r2SCAN gives CuZn$_2$Si in Pmm2, No. 25 a unit cell volume of 54.60 Å³, a number of atoms in the cell of 4 and a volume per atom of 13.65 Å³. HSE06 gives Cu$_2$MgS$_2$ in I$\bar{4}$2d, No. 122 a unit cell volume of 413.8 Å³ and a number of formula units Z of 4. r2SCAN+U gives Na$_2$PuBr$_6$ in Pnnm, No. 58 a unit cell volume (Z = 2) of 605.7 Å³ and a volume per atom of 33.65 Å³. r2SCAN+U gives FeZrO$_4$ in P2$_1$/c, No. 14 a unit cell volume of 136.0 Å³ and a number of atoms in the cell of 12. MACE-MPA-0 (machine-learned potential) gives PbLaAgSeTe2 in Cmcm a unit cell volume (Z = 4) of 740.6 Å³ and a volume per atom of 30.86 Å³. r2SCAN predicts that delta-Al$_3$Ni$_2$ in P$\bar{3}$m1, No. 164 has a unit cell volume of 67.59 Å³, a number of formula units Z of 1 and a volume per atom of 13.52 Å³. r2SCAN gives Mn$_5$Al$_8$ in I$\bar{4}$3m, No. 217 a unit cell volume (52 atoms) of 737.9 Å³. GFN1-xTB (tight binding) gives HfGeSi$_4$N$_8$ in R3m, No. 160 a unit cell volume (hexagonal axes, 42 atoms) of 405.7 Å³ and a volume per atom of 9.659 Å³. PBE+D3(BJ) gives TaHfSe$_4$ in P2/m, No. 10 a unit cell volume of 134.0 Å³, a number of formula units Z of 1 and a volume per atom of 22.34 Å³. PBEsol gives Ba$_2$Ag$_4$Sn$_2$SeS$_5$Te$_2$ in P1, No. 1 a unit cell volume (16 atoms) of 428.8 Å³ and a volume per atom of 26.80 Å³. PBEsol predicts that Ti$_3$TaNb$_2$GeSi$_2$ in Amm2, No. 38 has a unit cell volume of 282.2 Å³, a number of atoms in the cell of 18 and a volume per atom of 15.68 Å³. LAK gives magnesium metasilicate post-perovskite a unit cell volume (Z = 4) of 163.4 Å³.